Calculated properties

HSE06 + spin-orbit coupling run on tetragonal bismuth copper aluminum selenide BiCu2AlSe4 in I-42m, no. 121 finished: thermoelectric power of the undoped crystal at room temperature = 234 μV K⁻¹, thermoelectric power of the undoped crystal at 600 K = 138 μV K⁻¹, thermoelectric power of the undoped crystal at 900 K = 95 μV K⁻¹
r2SCAN run on orthorhombic YPtIn4 intermetallic in Cmcm, no. 63 finished: spectral width of the hyperbolic regime = 0.00 eV, average interband ε₂ between 800 and 2500 nm = 41
HSE06 + spin-orbit coupling run on BaGeO3 in P212121, holes (remark: The holes are so heavy that they may hop rather than move in bands, which the calculation assumes) finished: Seebeck coefficient S at T = 600 K and doping concentration 1e+18 cm⁻³ = 853 μV K⁻¹, Seebeck coefficient S at T = 600 K and doping concentration 1e+19 cm⁻³ = 655 μV K⁻¹, Seebeck coefficient S at T = 600 K and doping concentration 1e+20 cm⁻³ = 457 μV K⁻¹, Seebeck coefficient S at T = 600 K and doping concentration 1e+21 cm⁻³ = 259 μV K⁻¹
r2SCAN run on cubic lithium silver germanide LiAg2Ge in Fm-3m, no. 225 finished: ε″ (interband, 0.5 eV) = 27, ε″ (interband, 0.75 eV) = 40, ε″ (interband, 1 eV) = 21, ε″ (interband, 1.25 eV) = 8.1, ε″ (interband, 1.5 eV) = 4.3, ε″ (interband, 2 eV) = 2.7
PBEsol run on monoclinic Ni8Sn3 intermetallic in C2/m, no. 12 finished: avg. NN distance at the Ni site (12 neighbors) = 2.621 Å
r2SCAN run on tetragonal scandium iridium silicide ScIr2Si2 in I4/mmm, no. 139 finished: V_zz(Sc) = -1.51 ×10²¹ V/m², η of the EFG at Sc = 0.00, absolute value of eQV_zz/h at the scandium nucleus = 8.02 MHz, highest ν_NQR(Sc) = 1.72 MHz, V_zz(Si) = -0.76 ×10²¹ V/m², η of the EFG at Si = 0.00
DD-RSH-CAM run on YSH in P63/mmc finished: calculated E_g^dir = 3.000 eV
r2SCAN run on Na3SbS4 in I-43m (remark: elastically unstable) finished: second-order elastic constant C11 = 45.3 GPa, second-order elastic constant C12 = 14.4 GPa, second-order elastic constant C44 = -0.8 GPa
r2SCAN run on stannite HgCu2GeS4 finished: mean Bader basin volume V_Bader of Cu = 13.8 Å^3, mean Bader basin volume V_Bader of Hg = 23.6 Å^3, mean Bader basin volume V_Bader of Ge = 13.5 Å^3, mean Bader basin volume V_Bader of S = 23.6 Å^3
HSE06 + spin-orbit coupling run on cubic double perovskite TaScBa2O6, electron transport finished: maximum S²σ/τ at room temperature = 15 ×10¹⁰ W/(m K² s), maximum S²σ/τ at 600 K = 50 ×10¹⁰ W/(m K² s), maximum S²σ/τ at 900 K = 88 ×10¹⁰ W/(m K² s)
LDA run on tetragonal barium molybdenum zinc nitride Ba2MoZnN in P4/mmm, no. 123 (remark: doubtful; without LO-TO splitting) finished: highest-frequency Γ mode without LO–TO splitting = 566 cm^-1
r2SCAN run on monoclinic titanium nickel palladium arsenide Ti3NiPd3As4 in Pm, no. 6 finished: d_NN(Ni–As) = 2.34 Å, d_NN(Pd–As) = 2.41 Å, d_NN(Ti–As) = 2.52 Å